With r2SCAN meta-GGA, we obtain for Al₃Co₃Si in R-3m, #166 a lowest antisite pair formation energy of -0.01 eV.
With r2SCAN meta-GGA, we obtain for ZrFe4Si2 in Pnnm (remark: without LO-TO splitting) a highest phonon wavenumber at q = 0 (without LO–TO splitting) of 416 cm^-1.
Calculations on the (10-10) V₆C₂N surface in P-31m, #162 (top layer a half layer of V₂N, then V₂C) with r2SCAN meta-GGA yield an E_vac − E_F of 3.4 eV.
Calculations on Ru-99 Mossbauer data on Au₂Ru₂Ce₃Si₄ in Immm, #71 with r2SCAN meta-GGA yield a Ru isomer shift relative to Ru metal of -0.25 mm/s, a Mössbauer quadrupole coupling of ruthenium of 0.55 mm/s, a V_zz(Ru) of 7.16 ×10²¹ V/m² and a ruthenium electric field gradient (EFG) asymmetry parameter of 0.11.